{"compound": "YRh₆Si₄", "space_group": "P6̄m2, hexagonal", "method": "r2SCAN", "volume [Å³/atom]": 14.4}
{"compound": "Ca₂Mn₂As₂N", "space_group": "I4/mmm, tetragonal", "method": "r2SCAN", "volume [Å³/atom]": 18.2}